Simulation summary

LaY2AlC (P4/mmm) / r2SCAN meta-GGA / mean Bader charge (La): 1.31 e / mean Bader charge (Y): 1.56 e / mean Bader charge (Al): -2.17 e / mean Bader charge (C): -2.26 e
C9H6IN (P21/c, No. 14) / r2SCAN+rVV10 / mean Bader charge (C): 0.08 e / mean Bader charge (H): 0.07 e / mean Bader charge (N): -1.30 e / mean Bader charge (I): 0.18 e
intermetallic Sr2Pd4Ga3 (Cmce, No. 64) / r2SCAN meta-GGA / mean Bader charge (Sr): 1.34 e / mean Bader charge (Pd): -0.79 e / mean Bader charge (Ga): 0.16 e
intermetallic V4Mo2Al3 (C2/m, No. 12) / r2SCAN meta-GGA / mean Bader charge (V): 0.25 e / mean Bader charge (Mo): -1.12 e / mean Bader charge (Al): 0.41 e
intermetallic Y3PdAl2 (P4/mmm, No. 123) / r2SCAN meta-GGA / mean Bader charge (Y): 1.47 e / mean Bader charge (Pd): -1.75 e / mean Bader charge (Al): -1.32 e
intermetallic MnRuAl12 (Amm2, No. 38) / r2SCAN meta-GGA / mean Bader charge (Ru): -5.49 e / mean Bader charge (Al): 0.80 e
BiTa3O9 (bismuth tantalum oxide) (P21/m, No. 11) / r2SCAN meta-GGA / mean Bader charge (Bi): 2.08 e / mean Bader charge (Ta): 3.05 e / mean Bader charge (O): -1.25 e
Y4N3 (yttrium nitride) (R-3m, No. 166) / r2SCAN+rVV10 / mean Bader charge (Y): 1.67 e / mean Bader charge (N): -2.01 e
AgRhS2O8 (C2/m, No. 12) / r2SCAN meta-GGA / mean Bader charge (Ag): 0.83 e / mean Bader charge (Rh): 1.56 e / mean Bader charge (S): 4.04 e / mean Bader charge (O): -1.31 e
VMnAs2 (vanadium manganese arsenide) (Pnnm, No. 58) / r2SCAN meta-GGA / mean Bader charge (V): 1.17 e / mean Bader charge (Mn): 0.88 e / mean Bader charge (As): -1.03 e
rhombohedral gadolinium chromium borate / r2SCAN+U / mean Bader charge (Gd): 2.26 e / mean Bader charge (Cr): 1.96 e / mean Bader charge (B): 2.43 e / mean Bader charge (O): -1.49 e
LaY5Ag4 (P4/mmm) / r2SCAN meta-GGA / mean Bader charge (La): -0.26 e / mean Bader charge (Y): 1.38 e / mean Bader charge (Ag): -1.66 e
Rb3Mn2F7 (rubidium manganese fluoride) (I4/mmm, No. 139) / r2SCAN+U / mean Bader charge (Rb): 0.90 e / mean Bader charge (Mn): 1.64 e / mean Bader charge (F): -0.85 e
intermetallic V2CrNi9 (P4/mmm, No. 123) / r2SCAN meta-GGA / mean Bader charge (V): 1.16 e / mean Bader charge (Cr): 0.81 e / mean Bader charge (Ni): -0.35 e
LiBiF4 (lithium bismuth fluoride) (I41/a, No. 88) / r2SCAN meta-GGA / mean Bader charge (Li): 0.92 e / mean Bader charge (Bi): 2.29 e / mean Bader charge (F): -0.80 e
Ce2CaSe2F4 (I4/mmm, No. 139) / r2SCAN meta-GGA / mean Bader charge (Ca): 1.71 e / mean Bader charge (Ce): 2.00 e / mean Bader charge (Se): -1.17 e / mean Bader charge (F): -0.84 e
CrFeP (chromium iron phosphide) (Pnma, No. 62) / r2SCAN meta-GGA / mean Bader charge (Cr): 0.97 e / mean Bader charge (Fe): 0.05 e / mean Bader charge (P): -1.02 e
Fe2Cr3O12 (iron chromium oxide) (P21/c, No. 14) / r2SCAN+U / mean Bader charge (Fe): 2.05 e / mean Bader charge (Cr): 2.24 e / mean Bader charge (O): -0.90 e
intermetallic La4Rh2Pd (I-42d, No. 122) / r2SCAN meta-GGA / mean Bader charge (La): 1.25 e / mean Bader charge (Rh): -1.74 e / mean Bader charge (Pd): -1.51 e
Ce3RhPt2InPb2 (Amm2) / r2SCAN meta-GGA / mean Bader charge (Ce): 1.49 e / mean Bader charge (Rh): -0.97 e / mean Bader charge (Pt): -1.55 e / mean Bader charge (In): 0.08 e / mean Bader charge (Pb): -0.25 e
LaBaSi4N7 (P63mc, No. 186) / r2SCAN meta-GGA / mean Bader charge (Ba): 1.49 e / mean Bader charge (La): 2.05 e / mean Bader charge (Si): 3.11 e / mean Bader charge (N): -2.29 e
C19H12ClN3O (P-1, No. 2) / r2SCAN+rVV10 / mean Bader charge (C): 0.22 e / mean Bader charge (H): 0.09 e / mean Bader charge (O): -1.19 e / mean Bader charge (N): -1.29 e / mean Bader charge (Cl): -0.27 e
Rb3Mn2I2Cl5 (I4/mmm) / r2SCAN+U+rVV10 / mean Bader charge (Rb): 0.85 e / mean Bader charge (Mn): 1.42 e / mean Bader charge (I): -0.73 e / mean Bader charge (Cl): -0.79 e
intermetallic CuAu (C2/m, No. 12) / r2SCAN meta-GGA / mean Bader charge (Cu): 0.30 e / mean Bader charge (Au): -0.30 e